First-principles data

r²SCAN+rVV10 gives Li3Y3TiTe8 (space group R-3m) an occupation n_4d per Y atom of 1.9, an occupation n_3d per Ti atom of 2.6, a Ti 3d-band center vs. VBM (occupied states) of -2.28 eV, an occupation n_5s per Te atom of 1.7, a Te 5s-band center vs. VBM (occupied states) of -10.64 eV and an occupation n_5p per Te atom of 4.7.